DFT results

[SevenNet-l3i5 (machine-learned potential)] Ru5TiSi4 [P4/mmm]: unit cell volume = 132.2 Å³, number of atoms in the cell = 10
[MACE-MPA-0+D3(BJ) (machine-learned potential)] MgH2OCl2 [Pnma]: unit cell volume = 366.8 Å³, number of atoms in the cell = 24, volume per atom = 15.28 Å³
[PET-OMat-S (machine-learned potential)] Ti2GeSi3 [C2]: unit cell volume = 175.8 Å³, number of atoms in the cell = 12
[GGA-PBEsol] Ti3NiAgAl [I4/mmm]: unit cell volume = 360.9 Å³, number of formula units Z = 4, volume per atom = 15.04 Å³
[r2SCAN meta-GGA] Be4CdTe5 [P3m1]: unit cell volume = 499.3 Å³, number of atoms in the cell = 20, volume per atom = 24.97 Å³
[r2SCAN meta-GGA] Mg2Ni3Zn [P6_3/mmc]: unit cell volume (12 atoms) = 160.9 Å³, volume per atom = 13.41 Å³
[DFT-LDA] NbRuPtCu [P4mm]: unit cell volume (Z = 1) = 57.00 Å³
[r²SCAN+D3] kagome Fe3Sn2: unit cell volume (hexagonal axes, 30 atoms) = 481.8 Å³
[r2SCAN meta-GGA] Sr2RuAlO6 [Fm-3m] (remark: not the ground state): unit cell volume (Z = 4) = 457.8 Å³
[SevenNet-l3i5 (machine-learned potential)] ordered ScIn0.5Ga0.5O3 [Cm]: unit cell volume = 254.1 Å³, number of atoms in the cell = 20
[PET-OMat-S (machine-learned potential)] Mo4Re [I4/m]: unit cell volume = 156.3 Å³, number of atoms in the cell = 10
[r²SCAN+rVV10] FeNbTe2 [P2_1/c]: unit cell volume = 380.8 Å³, number of formula units Z = 4, volume per atom = 23.80 Å³